NiZnB in Pmn2_1
functional: WC
volume of the unit cell (Z = 2): 63.26 Å³

ordered Ta0.5Nb0.5W0.5Mo0.5 in F-43m
functional: r2SCAN
volume of the unit cell: 267.7 Å³
number of atoms in the cell: 16
volume per atom: 16.73 Å³